First-principles data

Crystal; Space group; System; Theory; Result
tetragonal intermetallic Sr2Mg12Sn7; I4/mmm; temperature: melting, phases: both; ab initio molecular dynamics (r2SCAN, at a learned potential's melting point); "heat of fusion by ab initio dynamics 479 kJ/mol; change of volume on melting 2.2 %; density of the melt at the calculated melting point, by ab initio dynamics 3.48 g/cm³; mean diffusion coefficient of the melt's atoms at the calculated melting point, by ab initio dynamics 3.0 10⁻⁵ cm²/s; density of states at the Fermi level of the melt at the calculated melting point, by ab initio dynamics 0.39 per eV and atom; volume of the crystal at the calculated melting point, by ab initio dynamics 28.86 Å³ per atom"
tetragonal intermetallic Zr4AuIn3; P4/mmm; -; ab initio molecular dynamics (r2SCAN, at a learned potential's melting point); "heat of fusion by ab initio dynamics 180.8 kJ/mol; change of volume on melting 6.3 %; volume of the crystal at the calculated melting point, by ab initio dynamics 22.56 Å³ per atom; density of the melt at the calculated melting point, by ab initio dynamics 7.84 g/cm³; mean diffusion coefficient of the melt's atoms at the calculated melting point, by ab initio dynamics 0.4 10⁻⁵ cm²/s; density of states at the Fermi level of the melt at the calculated melting point, by ab initio dynamics 0.86 per eV and atom"
monoclinic scandium nickel silicide (Sc3NiSi3); C2/m; -; ab initio molecular dynamics (r2SCAN, at a learned potential's melting point); "heat of fusion by ab initio dynamics 245.7 kJ/mol; change of volume on melting 8.1 %; volume of the crystal at the calculated melting point, by ab initio dynamics 17.88 Å³ per atom; density of the melt at the calculated melting point, by ab initio dynamics 3.41 g/cm³; mean diffusion coefficient of the melt's atoms at the calculated melting point, by ab initio dynamics 2.5 10⁻⁵ cm²/s; density of states at the Fermi level of the melt at the calculated melting point, by ab initio dynamics 0.65 per eV and atom"
monoclinic hafnium copper silicide (Hf3CuSi3); C2/m; -; ab initio molecular dynamics (r2SCAN, at a learned potential's melting point); "heat of fusion by ab initio dynamics 305.2 kJ/mol; change of volume on melting 8.8 %; volume of the crystal at the calculated melting point, by ab initio dynamics 17.25 Å³ per atom; density of the melt at the calculated melting point, by ab initio dynamics 8.63 g/cm³; density of states at the Fermi level of the melt at the calculated melting point, by ab initio dynamics 0.58 per eV and atom"
Zr5In3Ga; P63/mcm; -; ab initio molecular dynamics (r2SCAN, at a learned potential's melting point); "heat of fusion by ab initio dynamics 237.6 kJ/mol; change of volume on melting 4.6 %; volume of the crystal at the calculated melting point, by ab initio dynamics 23.00 Å³ per atom; density of the melt at the calculated melting point, by ab initio dynamics 6.68 g/cm³; mean diffusion coefficient of the melt's atoms at the calculated melting point, by ab initio dynamics 0.8 10⁻⁵ cm²/s; density of states at the Fermi level of the melt at the calculated melting point, by ab initio dynamics 0.90 per eV and atom"
tetragonal intermetallic La4Ru; I41/amd; temperature: melting, phases: both; ab initio molecular dynamics (r2SCAN, at a learned potential's melting point); "heat of fusion by ab initio dynamics 55.5 kJ/mol; change of volume on melting by ab initio dynamics -2.5 %; density of the melt at the calculated melting point, by ab initio dynamics 6.37 g/cm³; mean diffusion coefficient of the melt's atoms at the calculated melting point, by ab initio dynamics 0.8 10⁻⁵ cm²/s; density of states at the Fermi level of the melt at the calculated melting point, by ab initio dynamics 1.2 per eV and atom; volume of the crystal at the calculated melting point, by ab initio dynamics 35.10 Å³ per atom"
orthorhombic lanthanum nickel silicide (La3Ni4Si4); Immm; -; ab initio molecular dynamics (r2SCAN, at a learned potential's melting point); "heat of fusion by ab initio dynamics 285 kJ/mol; change of volume on melting 5.9 %; volume of the crystal at the calculated melting point, by ab initio dynamics 19.56 Å³ per atom; density of the melt at the calculated melting point, by ab initio dynamics 5.57 g/cm³; mean diffusion coefficient of the melt's atoms at the calculated melting point, by ab initio dynamics 2.2 10⁻⁵ cm²/s; density of states at the Fermi level of the melt at the calculated melting point, by ab initio dynamics 0.61 per eV and atom"
low-temperature LaIr2Si2; -; -; ab initio molecular dynamics (r2SCAN, at a learned potential's melting point); "heat of fusion by ab initio dynamics 206.0 kJ/mol; change of volume on melting 10.0 %; volume of the crystal at the calculated melting point, by ab initio dynamics 18.86 Å³ per atom; density of the melt at the calculated melting point, by ab initio dynamics 9.28 g/cm³; density of states at the Fermi level of the melt at the calculated melting point, by ab initio dynamics 0.53 per eV and atom"
monoclinic thulium copper silicide (Tm3CuSi3); C2/m; -; ab initio molecular dynamics (r2SCAN, at a learned potential's melting point); "heat of fusion by ab initio dynamics 229.6 kJ/mol; change of volume on melting 8.4 %; volume of the crystal at the calculated melting point, by ab initio dynamics 20.48 Å³ per atom; density of the melt at the calculated melting point, by ab initio dynamics 6.99 g/cm³; density of states at the Fermi level of the melt at the calculated melting point, by ab initio dynamics 0.52 per eV and atom"
SrAu2In2; Pnma; -; ab initio molecular dynamics (r2SCAN, at a learned potential's melting point); "heat of fusion by ab initio dynamics 77.5 kJ/mol; change of volume on melting 5.0 %; volume of the crystal at the calculated melting point, by ab initio dynamics 26.25 Å³ per atom; density of the melt at the calculated melting point, by ab initio dynamics 8.57 g/cm³; mean diffusion coefficient of the melt's atoms at the calculated melting point, by ab initio dynamics 0.9 10⁻⁵ cm²/s; density of states at the Fermi level of the melt at the calculated melting point, by ab initio dynamics 0.42 per eV and atom"
tetragonal intermetallic Zr2TcIn; P4/mmm; -; ab initio molecular dynamics (r2SCAN, at a learned potential's melting point); "heat of fusion by ab initio dynamics 137.2 kJ/mol; change of volume on melting 6.1 %; volume of the crystal at the calculated melting point, by ab initio dynamics 21.47 Å³ per atom; density of the melt at the calculated melting point, by ab initio dynamics 7.21 g/cm³; mean diffusion coefficient of the melt's atoms at the calculated melting point, by ab initio dynamics 1.5 10⁻⁵ cm²/s; density of states at the Fermi level of the melt at the calculated melting point, by ab initio dynamics 0.91 per eV and atom"
CaAg2; Imma; temperature: melting, phases: both; ab initio molecular dynamics (r2SCAN+rVV10, at a learned potential's melting point); "heat of fusion by ab initio dynamics 30.3 kJ/mol; change of volume on melting 2.0 %; density of the melt at the calculated melting point, by ab initio dynamics 5.82 g/cm³; mean diffusion coefficient of the melt's atoms at the calculated melting point, by ab initio dynamics 0.8 10⁻⁵ cm²/s; density of states at the Fermi level of the melt at the calculated melting point, by ab initio dynamics 0.43 per eV and atom; volume of the crystal at the calculated melting point, by ab initio dynamics 23.84 Å³ per atom"
rhombohedral intermetallic Ca5Al9; R-3m; -; ab initio molecular dynamics (r2SCAN+rVV10, at a learned potential's melting point); "heat of fusion by ab initio dynamics 321 kJ/mol; change of volume on melting 10.9 %; volume of the crystal at the calculated melting point, by ab initio dynamics 24.05 Å³ per atom; density of the melt at the calculated melting point, by ab initio dynamics 1.97 g/cm³; mean diffusion coefficient of the melt's atoms at the calculated melting point, by ab initio dynamics 2.4 10⁻⁵ cm²/s; density of states at the Fermi level of the melt at the calculated melting point, by ab initio dynamics 0.52 per eV and atom"
tetragonal intermetallic Ir2HfIn; I4/mmm; -; ab initio molecular dynamics (r2SCAN, at a learned potential's melting point); "heat of fusion by ab initio dynamics 128.8 kJ/mol; change of volume on melting 10.5 %; volume of the crystal at the calculated melting point, by ab initio dynamics 17.75 Å³ per atom; density of the melt at the calculated melting point, by ab initio dynamics 14.34 g/cm³; mean diffusion coefficient of the melt's atoms at the calculated melting point, by ab initio dynamics 0.5 10⁻⁵ cm²/s; density of states at the Fermi level of the melt at the calculated melting point, by ab initio dynamics 0.61 per eV and atom"
Ca5Ga3; I4/mcm; -; ab initio molecular dynamics (r2SCAN, at a learned potential's melting point); "heat of fusion by ab initio dynamics 86.4 kJ/mol; change of volume on melting 4.0 %; volume of the crystal at the calculated melting point, by ab initio dynamics 30.94 Å³ per atom; density of the melt at the calculated melting point, by ab initio dynamics 2.64 g/cm³; mean diffusion coefficient of the melt's atoms at the calculated melting point, by ab initio dynamics 0.8 10⁻⁵ cm²/s; density of states at the Fermi level of the melt at the calculated melting point, by ab initio dynamics 0.62 per eV and atom"
monoclinic intermetallic Ca2PdGa3; Cm; -; ab initio molecular dynamics (r2SCAN, at a learned potential's melting point); "heat of fusion by ab initio dynamics 108.0 kJ/mol; change of volume on melting 7.6 %; volume of the crystal at the calculated melting point, by ab initio dynamics 22.12 Å³ per atom; density of the melt at the calculated melting point, by ab initio dynamics 4.60 g/cm³; mean diffusion coefficient of the melt's atoms at the calculated melting point, by ab initio dynamics 0.8 10⁻⁵ cm²/s; density of states at the Fermi level of the melt at the calculated melting point, by ab initio dynamics 0.46 per eV and atom"